Calculations on hexagonal Co₂CaO₄ in P-6 with r²SCAN+U yield a unit-cell volume of 197.8 Å³ and a number of formula units Z of 3.

With DFT-r2SCAN, we obtain for monoclinic Mn₇Ge₄ in Cm a unit-cell volume (Z = 2) of 332.0 Å³.

Calculations on ScAlSi in Cmcm with DFT-r2SCAN yield a unit-cell volume (Z = 4) of 208.9 Å³.

With SevenNet-0 (machine-learned potential), we obtain for trigonal BiMn₃Cu₃Sb₂ in P3m1 a unit-cell volume (9 atoms) of 176.2 Å³.

With r²SCAN+rVV10, we obtain for Si2ON2 in Cmc21 a unit-cell volume (Z = 4) of 235.6 Å³ and a volume per atom of 11.78 Å³.

Calculations on ZnAl2Te4 in Fd-3m with DFT-PBEsol yield a unit-cell volume of 1512 Å³, a number of atoms in the cell of 56 and a volume per atom of 27.01 Å³.

With MACE-MPA-0+D3(BJ) (machine-learned potential), we obtain for triclinic ordered Hf₂AsO₂Br₀.₅Cl₀.₅ in P1 a unit-cell volume (12 atoms) of 191.0 Å³ and a volume per atom of 15.92 Å³.

Calculations on monoclinic Ti₃Se₄ in C2/m with DFT-r2SCAN yield a unit-cell volume of 282.2 Å³, a number of formula units Z of 2 and a volume per atom of 20.16 Å³.

With PET-OMat-S (machine-learned potential), we obtain for Zr4Pd2Bi5Sb in Fmm2 a unit-cell volume (Z = 4) of 1166 Å³ and a volume per atom of 24.29 Å³.

Calculations on orthorhombic InCo₂Zr in Immm with DFT-r2SCAN yield a unit-cell volume (8 atoms) of 122.3 Å³ and a volume per atom of 15.29 Å³.

Calculations on orthorhombic InB₃Sb₂As₂ in Amm2 with DFT-PBEsol yield a unit-cell volume (16 atoms) of 303.6 Å³ and a volume per atom of 18.97 Å³.

With SevenNet-l3i5 (machine-learned potential), we obtain for tetragonal Al₃NiRu₂ in P4/mmm a unit-cell volume of 78.61 Å³ and a number of atoms in the cell of 6.

With DFT-r2SCAN, we obtain for Li6MgH8 in Fm-3m a unit-cell volume of 541.2 Å³ and a number of formula units Z of 4.

Calculations on trigonal Zn₂Sn₂S₃Se in P3m1 with DFT (LDA) yield a unit-cell volume of 200.5 Å³ and a number of formula units Z of 1.

With SevenNet-l3i5 (machine-learned potential), we obtain for tetragonal Ti₂ZrPb₃O₉ in P4mm a unit-cell volume (Z = 1) of 217.5 Å³.

With DFT-r2SCAN, we obtain for La2AsSb in R-3m a unit-cell volume (hexagonal axes) of 389.6 Å³ and a number of formula units Z of 3.

With DFT-PBEsol, we obtain for orthorhombic MoV₃ in Cmcm a unit-cell volume (Z = 4) of 215.8 Å³ and a volume per atom of 13.49 Å³.

Calculations on trigonal ZrIn₂N₂ in P-3m1 with DFT-r2SCAN yield a unit-cell volume of 94.55 Å³ and a number of formula units Z of 1.

Calculations on monoclinic HgCd₄Te₅ in Cm with Stillinger-Weber (force field) yield a unit-cell volume of 678.5 Å³, a number of formula units Z of 2 and a volume per atom of 33.93 Å³.

With DFT-r2SCAN, we obtain for monoclinic BiNa₄KO₅ in C2/m a unit-cell volume of 341.2 Å³, a number of atoms in the cell of 22 and a volume per atom of 15.51 Å³.

With r²SCAN+rVV10, we obtain for monoclinic HfCd₂O₄ in C2/m a unit-cell volume (Z = 2) of 185.4 Å³.

With DFT (LDA), we obtain for monoclinic Ga₂Te₂S₃ in C2/m a unit-cell volume of 333.9 Å³, a number of atoms in the cell of 14 and a volume per atom of 23.85 Å³.

With DFT-PBEsol, we obtain for orthorhombic RhGeO₄ in Cmmm a unit-cell volume (Z = 2) of 119.0 Å³ and a volume per atom of 9.914 Å³.

Calculations on CoSn(BO3)2 in R-3 with DFT-PBE yield a unit-cell volume (hexagonal axes) of 297.9 Å³, a number of formula units Z of 3 and a volume per atom of 9.930 Å³.